Calculated properties

Ca₃PdGa₃Ge₂ (P6̄2m)
functional: r²SCAN
volume of the conventional unit cell (Z = 1): 182.9 Å³
volume per atom: 20.33 Å³

VNbCN (P6̄m2)
functional: PBEsol
conventional cell volume: 45.53 Å³
number of formula units Z: 1
volume per atom: 11.38 Å³

LiMgBe₃N₃ (R3̄m)
functional: r²SCAN
unit cell volume (hexagonal axes): 354.2 Å³
number of formula units Z: 6

NaCl-type InAs
functional: PBEsol
conventional cell volume: 180.8 Å³
number of formula units Z: 4

defect chalcopyrite CdGa₂Te₄
functional: PET-OMAD-S (machine-learned potential)
unit cell volume: 438.3 Å³
number of atoms in the cell: 14
volume per atom: 31.31 Å³

Cd3ZnSe3Te (P3m1)
functional: PET-MAD-S 1.6 (machine-learned potential)
cell volume: 230.1 Å³
number of formula units Z: 1

Ba3Mo2O7 (I4/mmm)
functional: r²SCAN
unit cell volume: 355.7 Å³
number of formula units Z: 2

CsKPdI₄ (Pmmm)
functional: SevenNet-l3i5 (machine-learned potential)
unit cell volume (7 atoms): 345.6 Å³
volume per atom: 49.38 Å³

SnGeTe₂ (R3̄m)
functional: PBE
volume of the conventional unit cell (hexagonal axes): 357.4 Å³
number of formula units Z: 3

AuCuF₆ (R3̄)
functional: PET-MAD-S 1.6 (machine-learned potential)
volume of the conventional unit cell (hexagonal axes, Z = 3): 324.7 Å³

C₁₅H₁₀O₂ (P1̄)
functional: PET-OMAD-S+D3(BJ) (machine-learned potential)
unit-cell volume: 483.5 Å³
number of formula units Z: 2

Ba₂ZrPbO₆ (Fm3̄m)
functional: PET-MAD-S 1.6 (machine-learned potential)
unit cell volume (40 atoms): 613.4 Å³
volume per atom: 15.33 Å³

K3U3VSe8 (R-3m)
functional: r2SCAN+rVV10
cell volume V (hexagonal axes, 45 atoms): 1349 Å³

BaSn₂Bi₂ (I4/mmm)
functional: r2SCAN+rVV10
cell volume V (10 atoms): 348.5 Å³
volume per atom: 34.85 Å³

Al₃BP₂As₂ (Pmm2)
functional: LDA
conventional cell volume (8 atoms): 150.5 Å³
volume per atom: 18.81 Å³

Nb₂Ir₉Cu (P4/mmm)
functional: r²SCAN
unit-cell volume (12 atoms): 173.9 Å³
volume per atom: 14.49 Å³

MgAuInS₃ (R3m)
functional: HSEsol
conventional cell volume (hexagonal axes, Z = 3): 414.9 Å³

Tl₂Mg₃Cl₆ (P3̄m1)
functional: r2SCAN+rVV10
unit-cell volume: 267.7 Å³
number of atoms in the cell: 11

ordered NaCd₀.₅Zn₀.₅P (P6̄m2)
functional: LDA
unit cell volume (6 atoms): 120.6 Å³

SiGeS4 (I41/a)
functional: LDA
unit cell volume (24 atoms): 489.9 Å³

Co2NiSn3 (Cmmm)
functional: r²SCAN
cell volume: 204.2 Å³
number of atoms in the cell: 12

alpha-Ge₃N₄
functional: PET-OMat-S+D3(BJ) (machine-learned potential)
conventional cell volume (Z = 4): 351.4 Å³
volume per atom: 12.55 Å³

Tl₂TeBr₆ (P4/mnc)
functional: r²SCAN
cell volume V (Z = 2): 610.9 Å³

2H Cu₃Al martensite
functional: PBEsol
unit-cell volume: 95.20 Å³
number of formula units Z: 2
volume per atom: 11.90 Å³

Sn₃Si₂C₃ (P3m1)
functional: rev-vdW-DF2
cell volume: 133.9 Å³
number of formula units Z: 1

AgAu (P6₃/mmc)
functional: LDA
unit cell volume: 65.16 Å³
number of formula units Z: 2

GaV₄S₈ (F4̄3m)
functional: MS2
unit cell volume (52 atoms): 951.1 Å³

EuMgAl₃ (I4̄m2)
functional: HISS
unit cell volume: 228.9 Å³
number of formula units Z: 2

CrFeIr2 (Pmmm)
functional: LDA
unit cell volume: 49.12 Å³
number of atoms in the cell: 4

ilmenite NaNbO₃
functional: MACE-MPA-0 (machine-learned potential)
conventional cell volume (hexagonal axes): 405.8 Å³
number of atoms in the cell: 30

Li2ThP2 (P-3m1)
functional: r2SCAN+rVV10
cell volume V: 103.0 Å³
number of atoms in the cell: 5
volume per atom: 20.59 Å³

GdMn2Ge2 (I4/mmm)
functional: PET-OMat-S (machine-learned potential)
unit cell volume: 168.9 Å³
number of atoms in the cell: 10